{"formula": "Ba4Zr3TiO12", "sg": "I4mm", "case": "O vacancy (VO), at (0, 0, -0.0), Wyckoff 2a", "xc": "DD-RSH-CAM", "remark": "further charges may be stable; By its imaginary polar vibration the perfect crystal would distort at 0 K, and these numbers are for the undistorted form", "double donor level (+/2+) above E_v [eV]": 4.17, "double donor level (+/2+) below E_c [eV]": 1.12, "donor level (0/+) above E_v [eV]": 5.01, "donor level (0/+) below E_c [eV]": 0.28}
{"formula": "Ba2Au2P", "sg": "C2/m", "xc": "r²SCAN+rVV10", "theoretical band gap in the presence of spin-orbit coupling [eV]": 0.00}
{"formula": "La2Ag3Al5", "sg": "P-4m2", "xc": "r2SCAN meta-GGA", "reflection dip wavelength λ_dip [nm]": 750, "dip reflectance [%]": 58}
{"formula": "Cs3TlCe2S6", "sg": "C2/m", "xc": "r²SCAN with spin–orbit coupling", "E_g (r2SCAN+SOC) [eV]": 0.43}